Computed values

K6SrI8 [Fm-3m, No. 225]
functional: r2SCAN+rVV10
volume: 45 Å³ per atom

Sc2Zn2In [P4/mbm, No. 127]
functional: DFT (r2SCAN)
volume: 19 Å³ per atom

PtSnS [Pca21, No. 29], electrons as charge carriers
functional: r2SCAN with spin–orbit coupling
remark: The undoped crystal's own electrons and holes change the coefficient by 10 μV/K or more up to 10¹⁹ per cm³ at 900 K, and the second set's often at heavier doping and lower temperature too. Those values hang on the gap, and on giving electrons and holes the same relaxation time. r2SCAN usually makes a gap too narrow. HSE06 gives these bands a gap of 1.03 eV
Seebeck coefficient at 600 K (doping 1e+18 per cm³): -548 μV/K
Seebeck coefficient at 600 K (doping 1e+19 per cm³): -357 μV/K
Seebeck coefficient at 600 K (doping 1e+20 per cm³): -190 μV/K
Seebeck coefficient at 600 K (doping 1e+21 per cm³): -86 μV/K

Y3Fe8Al [R3m, No. 160]
functional: DFT (r2SCAN)
shear modulus: 48.4 GPa
Young's modulus: 124 GPa
Poisson ratio: 0.29
density: 6.46 g/cm³
hydrostatic bulk modulus: 96.4 GPa
universal anisotropy index: 0.30